{"compound": "silver cadmium indium sulfide AgCd2InS4", "space_group": "Cmmm", "method": "r²SCAN+rVV10", "unit-cell volume (16 atoms) [Å³]": 317.0}
{"compound": "diamond-cubic Ge", "space_group": "Fd-3m", "method": "PBE", "volume of the unit cell [Å³]": 191.9, "number of atoms in the cell": 8}
{"compound": "gallium aluminum arsenide Ga2AlAs3", "space_group": "Cc", "method": "PBEsol", "cell volume V [Å³]": 552.2, "number of atoms in the cell": 24}
{"compound": "MgSnSi2O6", "space_group": "C2/c", "method": "SevenNet-0 (machine-learned potential)", "cell volume V (Z = 4) [Å³]": 553.3}